First-principles data

compound	symmetry	method	result
Cs2RbNa3As2	R-3m	r2SCAN meta-GGA	volume of the unit cell (hexagonal axes) 965.7 Å³; number of formula units Z 3; volume per atom 40.24 Å³
C8H14B2F8N2	P21/c	r2SCAN+rVV10	volume of the unit cell (68 atoms) 630.4 Å³; volume per atom 9.270 Å³